formula & symmetry & theory & result \\
\hline
Ta14NbSn & Cmmm & DFT-r2SCAN & Sn 5p orbital occupancy per atom 3.0; occupied Sn 5p band center relative to the Fermi level -3.60 eV \\
SrIn6Ga2 & P4/mmm & DFT-r2SCAN & Ga 4p orbital occupancy per atom 2.4; occupied Ga 4p band center relative to the Fermi level -2.99 eV \\
NiFe3Sb2(PO4)6 & R3 & r²SCAN+U & Ni 3d orbital occupancy per atom 8.2; band center ε_3d − E_VBM of occupied Ni states -2.39 eV; Fe 3d orbital occupancy per atom 5.6; band center ε_3d − E_VBM of occupied Fe states -6.21 eV; Sb 5s orbital occupancy per atom 1.7; band center ε_5s − E_VBM of occupied Sb states -6.50 eV \\
Na2Mn2PdO6 & C2/m & r²SCAN+U & Mn 3d orbital occupancy per atom 4.9; band center ε_3d − E_VBM of occupied Mn states -3.67 eV; Pd 4d orbital occupancy per atom 7.9; band center ε_4d − E_VBM of occupied Pd states -4.25 eV; O 2p orbital occupancy per atom 5.0; band center ε_2p − E_VBM of occupied O states -3.46 eV \\
Mg4In3 & Immm & DFT-r2SCAN & In 5s orbital occupancy per atom 1.5; occupied In 5s band center relative to the Fermi level -5.44 eV; In 5p orbital occupancy per atom 2.9; occupied In 5p band center relative to the Fermi level -2.90 eV \\
Sc4CoPt3 & Pmmm & DFT-r2SCAN & Sc 3d orbital occupancy per atom 1.9; occupied Sc 3d band center relative to the Fermi level -2.73 eV; Co 3d orbital occupancy per atom 7.8; occupied Co 3d band center relative to the Fermi level -2.13 eV; Pt 5d orbital occupancy per atom 9.0; occupied Pt 5d band center relative to the Fermi level -3.95 eV \\
ordered Cs0.75K0.25F & Cmmm & DFT-r2SCAN & Cs 5p orbital occupancy per atom 5.9; band center ε_5p − E_VBM of occupied Cs states -5.45 eV; K 3p orbital occupancy per atom 6.0; band center ε_3p − E_VBM of occupied K states -10.60 eV; F 2p orbital occupancy per atom 5.8; band center ε_2p − E_VBM of occupied F states -0.60 eV \\
CuAg8 & C2/m & DFT-r2SCAN & Cu 3d orbital occupancy per atom 9.8; occupied Cu 3d band center relative to the Fermi level -2.39 eV; Ag 4d orbital occupancy per atom 9.9; occupied Ag 4d band center relative to the Fermi level -4.81 eV \\
Na2USn2S6 & C2/m & r²SCAN+rVV10 & S 3p orbital occupancy per atom 4.6; band center ε_3p − E_VBM of occupied S states -2.62 eV \\
Ce3S4 & I-43d & DFT-r2SCAN & Ce 5d orbital occupancy per atom 1.7; Ce 4f orbital occupancy per atom 1.3; occupied Ce 4f band center relative to the Fermi level -0.69 eV; S 3p orbital occupancy per atom 4.6; occupied S 3p band center relative to the Fermi level -4.34 eV \\
Ba2CaC6O6N6 & R-3 & DFT-r2SCAN & N 2p orbital occupancy per atom 3.9; band center ε_2p − E_VBM of occupied N states -2.87 eV \\
C3H10NI & P21/m & r²SCAN+rVV10 & I 5p orbital occupancy per atom 5.7; band center ε_5p − E_VBM of occupied I states -0.35 eV \\